Simulation summary

- Mo2Co3Si (space group P63/mmc): r²SCAN ħω_p (intraband, unscreened) 2.82 eV, lowest plasmon excitation energy 23.73 eV, solar absorptance α_s (opaque) 37 %, fraction of daylight transmitted by a 10-nm-thick film 12 %, avg. Im ε_inter for λ from 800 to 2500 nm 53
- TcPt3 (space group I4/mmm): r²SCAN ħω_p (intraband, unscreened) 3.68 eV, plasmonic quality factor −ε_1/ε_2 at 633 nm 0.66, solar absorptance α_s (opaque) 25 %, fraction of daylight transmitted by a 10-nm-thick film 11 %, avg. Im ε_inter for λ from 800 to 2500 nm 106
- orthorhombic ZrPdZn (space group Cmcm, no. 63): r²SCAN ħω_p (intraband, unscreened) 4.05 eV, lowest bare plasma energy over all polarisations 3.85 eV, lowest plasmon excitation energy 13.96 eV, plasmonic quality factor −ε_1/ε_2 at 633 nm 0.18, solar absorptance α_s (opaque) 43 %, fraction of daylight transmitted by a 10-nm-thick film 30 %
- orthorhombic BaAuIn4 (space group Cmcm, no. 63): r²SCAN ħω_p (intraband, unscreened) 4.55 eV, lowest bare plasma energy over all polarisations 4.08 eV, lowest plasmon excitation energy 10.76 eV, plasmonic quality factor −ε_1/ε_2 at 633 nm 0.80, solar absorptance α_s (opaque) 29 %, fraction of daylight transmitted by a 10-nm-thick film 23 %
- orthorhombic Ca2PdSn6 (space group Amm2, no. 38): r²SCAN ħω_p (intraband, unscreened) 4.74 eV, lowest bare plasma energy over all polarisations 2.30 eV, lowest plasmon excitation energy 12.96 eV, plasmonic quality factor −ε_1/ε_2 at 633 nm 0.21, solar absorptance α_s (opaque) 35 %, fraction of daylight transmitted by a 10-nm-thick film 25 %
- tetragonal CuAu6Ge (space group I4/mmm, no. 139): r²SCAN ħω_p (intraband, unscreened) 6.37 eV, lowest bare plasma energy over all polarisations 5.66 eV, plasmonic quality factor −ε_1/ε_2 at 633 nm 0.98, solar absorptance α_s (opaque) 26 %, fraction of daylight transmitted by a 10-nm-thick film 31 %, bandwidth of hyperbolic dispersion 0.00 eV
- tetragonal ScNi2Al2 (space group P4/nmm, no. 129): r²SCAN ħω_p (intraband, unscreened) 4.41 eV, lowest bare plasma energy over all polarisations 2.75 eV, lowest plasmon excitation energy 15.85 eV, plasmonic quality factor −ε_1/ε_2 at 633 nm 0.19, solar absorptance α_s (opaque) 37 %, fraction of daylight transmitted by a 10-nm-thick film 31 %
- rhombohedral Ca4In2Al (space group R-3m, no. 166): r²SCAN ħω_p (intraband, unscreened) 2.77 eV, lowest bare plasma energy over all polarisations 2.33 eV, lowest plasmon excitation energy 10.36 eV, plasmonic quality factor −ε_1/ε_2 at 633 nm 0.36, solar absorptance α_s (opaque) 40 %, fraction of daylight transmitted by a 10-nm-thick film 31 %
- orthorhombic CaLa2Ag (space group Immm, no. 71): r²SCAN ħω_p (intraband, unscreened) 3.21 eV, lowest bare plasma energy over all polarisations 2.67 eV, lowest plasmon excitation energy 10.29 eV, plasmonic quality factor −ε_1/ε_2 at 633 nm 0.57, solar absorptance α_s (opaque) 34 %, fraction of daylight transmitted by a 10-nm-thick film 27 %
- hexagonal CaPdAs (space group P63/mmc, no. 194): r²SCAN ħω_p (intraband, unscreened) 5.01 eV, lowest bare plasma energy over all polarisations 2.04 eV, lowest plasmon excitation energy 1.82 eV, width of the transparent region above the plasmon frequency 0.00 eV, solar absorptance α_s (opaque) 48 %, fraction of daylight transmitted by a 10-nm-thick film 42 %
- trigonal ZrCu2As2 (space group P-3m1, no. 164): r²SCAN ħω_p (intraband, unscreened) 2.67 eV, lowest bare plasma energy over all polarisations 2.42 eV, lowest plasmon excitation energy 17.76 eV, solar absorptance α_s (opaque) 51 %, fraction of daylight transmitted by a 10-nm-thick film 25 %, bandwidth of hyperbolic dispersion 0.00 eV
- orthorhombic BaPtSb2 (space group Cmcm, no. 63): r²SCAN+rVV10 ħω_p (intraband, unscreened) 3.86 eV, lowest bare plasma energy over all polarisations 2.29 eV, lowest plasmon excitation energy 11.48 eV, solar absorptance α_s (opaque) 47 %, fraction of daylight transmitted by a 10-nm-thick film 32 %, bandwidth of hyperbolic dispersion 0.09 eV